DFT results

When Fe2Pd2Ni3 (C2/m) (+1.6% biaxial strain in the (001) plane) is calculated with SOGGA, the density of electronic states g(E) within roughly 0.2 eV on either side of the Fermi level is 0.992 states/eV per atom, the spin polarization around the Fermi energy is -70.81 % and the largest local spin magnetic moment μ_spin is 2.868 μ_B.
When amorphous Sb18As8Te47Se27 is calculated with r2SCAN+rVV10 (remark: a learned potential made the glass), the average As Born effective charge Z* is 1.77 e, the average Sb Born effective charge Z* is 3.28 e, the average Se Born effective charge Z* is -2.01 e and the average Te Born effective charge Z* is -0.42 e.
When InAl2N3 (P3m1) (+3% uniaxial strain along [0001]) is calculated with MACE-MPA-0 (machine-learned potential), the volume is 12 Å3/atom.
We ran HSE06 on TlAuH2F8 (P-1) and found that its calculated bandgap is 2.1 eV.
When a-Ga2O3–SnO2–ZnO (27.4 mol% Ga2O3, 51 mol% SnO2, 21.7 mol% ZnO) is calculated with r2SCAN+rVV10 (remark: a learned potential made the glass), the ρ is 5.95 g/cm3.
When P63mc ZnO(10-10) on Cmc21 Zn2PN3(100) is calculated with r2SCAN+rVV10 with HSE06 band edges, the valence band offset (ZnO relative to Zn2PN3) is -0.67 eV and the conduction band offset (ZnO relative to Zn2PN3) is -2.36 eV.
We ran r2SCAN+rVV10 shifted to the HSE06 gap on CsEu2Cl5 (I4/mcm) and found that its direct absorption onset at α = 1 μm⁻¹ is 3.28 eV, its calculated absorption onset relative to the band gap is 0.01 eV, its direct absorption onset at α = 10 μm⁻¹ is 3.93 eV, its direct-transition absorption coefficient α(589 nm) is 0.00 per μm and its ideal solar cell efficiency for a 0.5 μm thick absorber with direct absorption only is 2.3 %.
When Ge2MoF8 (P-1) is calculated with r2SCAN+U+rVV10 shifted to the HSE06 gap, the calculated absorption onset relative to the band gap is 1.00 eV, the direct absorption onset at α = 10 μm⁻¹ is 5.04 eV, the direct-transition absorption coefficient α(589 nm) is 0.00 per μm and the ideal solar cell efficiency for a 0.5 μm thick absorber with direct absorption only is 3.8 %.
When P63/mmc Co(0001) on Pnma IrSi(101) is calculated with r2SCAN+rVV10, the W_sep is 4.16 J/m², the minimum interfacial distance is 2.18 angstrom and the work function difference (Co minus IrSi) is -0.24 eV.
We ran r2SCAN on MgHfPt2Al2 (P-3m1) and found that its R(450 nm) is 45 %, its R(550 nm) is 50 %, its R(633 nm) is 49 % and its R(650 nm) is 49 %.
When Mg2SnGeN4 (Pmn21) is calculated with r2SCAN, the static dielectric constant is 9.
We ran PBEsol on InSbO3 (R3m) and found that its θD from the mean sound velocity is 270.4 K.
When CuGa3As2Te2 (P-4m2) is calculated with r2SCAN+rVV10 and r2SCAN (remark: signs depend on the cell's orientation), the d15 is -3.6 pC/N and the d31 is -1.6 pC/N.
We ran PBEsol on BaOsF6 (R-3) and found that its Hill shear modulus is 13.04 GPa, its VRH Young's modulus is 34.40 GPa, its elastic modulus C11 is 51.16 GPa, its elastic modulus C12 is 17.97 GPa, its elastic modulus C13 is 17.67 GPa and its elastic modulus C33 is 83.00 GPa.
When Ru6Ga5Ge (Cmmm) is calculated with r2SCAN, the n(Ge 4s) per atom summed over filled states is 1.2, the occupied Ge 4s band center relative to the Fermi level is -9.83 eV, the n(Ge 4p) per atom summed over filled states is 2.5 and the occupied Ge 4p band center relative to the Fermi level is -4.47 eV.
When Rb2Tl2HgBr6 (C2/m) is calculated with r2SCAN+rVV10 shifted to the HSE06 gap, the direct absorption onset at α = 1 μm⁻¹ is 2.97 eV, the calculated absorption onset relative to the band gap is 0.20 eV, the direct absorption onset at α = 10 μm⁻¹ is 3.26 eV, the direct-transition absorption coefficient α(589 nm) is 0.00 per μm and the ideal solar cell efficiency for a 0.5 μm thick absorber with direct absorption only is 5.1 %.
We ran r2SCAN on Pd5In3 (Cmmm) (remark: metallic, and in good metals electrons carry most of the heat) and found that its Pugh ratio (K/G) is 3.81, its longitudinal speed of sound is 4.20 km/s, its sound velocity vT (shear mode) is 1.85 km/s, its average acoustic velocity is 2.09 km/s, its Debye temperature TD is 243 K and its κ_min is 0.67 W/(m·K).
We ran r2SCAN on NaMg3(HAsO4)2(AsO4) (C2/c) and found that its Vzz(Na) is 1.89 ×10²¹ V/m², its sodium electric field gradient (EFG) asymmetry parameter is 0.48, its magnitude of e²qQ/h at the Na site is 4.74 MHz, its highest-frequency Na NQR line is 2.46 MHz, its Vzz(H) is 1.25 ×10²¹ V/m² and its hydrogen electric field gradient (EFG) asymmetry parameter is 0.41.
When AgWO4 (P-1) is calculated with r2SCAN, the largest atomic magnetic moment is 0.40 μ_B, the magnetization is 0.00 T and the energy of the lowest non-ferromagnetic order relative to the ferromagnetic state is -42 meV per magnetic atom.
When a neutral Li vacancy (V_{Li}) (4-fold site) in K2Li3I5 (C2/m) (30-atom cell, from the pure elements) is calculated with PET-OMat-S (machine-learned potential), the formation energy E_f is 2.4 eV.
We ran r2SCAN on Na2BaPtH8 (P-3m1) and found that its electron DOS effective mass is 1.0 m₀, its Nc at room temperature is 2.7e+19 cm⁻³, its energy distance from the lowest conduction band to the next is 1.72 eV, its effective hole mass is 0.75 m₀, its valence-band density-of-states effective mass is 1.1 m₀ and its valence-band effective DOS at room temperature is 3e+19 cm⁻³.
When MgHg2ZnTe2S2 (Fmm2) is calculated with HSE06, the volume is 28 Å3/atom.
We ran r2SCAN on half-Heusler ScRhTe and found that its electron DOS effective mass is 1.7 m₀, its Nc at room temperature is 5.3e+19 cm⁻³, its energy distance from the lowest conduction band to the next is 0.53 eV, its effective hole mass is 0.31 m₀, its valence-band density-of-states effective mass is 0.96 m₀ and its valence-band effective DOS at room temperature is 2.4e+19 cm⁻³.
When LuCoSn (Pnma) is calculated with r2SCAN, the N(EF) with SOC is 0.57 per eV per atom.
We ran r2SCAN on Hf2Fe7 (C2/m) and found that its mass density is 10.1 g/cm3.
We ran r2SCAN on TaMnRuPt (Pmmm) and found that its calculated bandgap is 0.0 eV.
When Y2Sc (I4/mmm) is calculated with r2SCAN, the imaginary part of the interband dielectric function at 3 eV is 9.8 and the imaginary part of the interband dielectric function at 5 eV is 4.3.
When Y3MgN (Pm-3m) is calculated with r2SCAN, the net spin moment is 0.0 μB per atom.
We ran r2SCAN on the (013) surface of Ga3GeCN3 (Pm) and found that its surface energy σ is 2.0 J/m².
We ran r2SCAN with HSE06 band edges on a native O interstitial (O_{i}) in Sr6TiO8 (Fm-3m) (in the growth that favours it most) and found that its formation energy with the Fermi level at midgap is 1.00 eV.
We ran r2SCAN+rVV10 on BPSe4 (I222) and found that its convex hull distance ΔE_hull is 65 meV atom⁻¹, its cohesion energy is 3.54 eV/atom and its mass density is 3.95 g/cm3.
When Mg2Au3Ag3 (Immm) is calculated with BEEF-vdW, the density of electronic states g(E) within roughly 0.4 eV on either side of the Fermi level is 0.276 states/eV per atom.